Calculated properties

HSE06 predicts that the complex formed by B replacing Ga and a vacant As site in GaAs (remark: the host may rearrange around B_Ga–v_As(-1); B_Ga–v_As can rearrange into a lower defect) has a (1+/1-) defect level above the top of the valence band of 0.96 eV and a (1+/1-) defect level below the bottom of the conduction band of 0.39 eV.
HSE06 predicts that O on P's site next to a vacancy of Ga in zinc-blende GaP [F-43m] has a (0/1-) defect level above the top of the valence band of 0.54 eV, a (0/1-) defect level below the bottom of the conduction band of 1.69 eV, a (1-/2-) defect level above the top of the valence band of 0.80 eV and a (1-/2-) defect level below the bottom of the conduction band of 1.44 eV.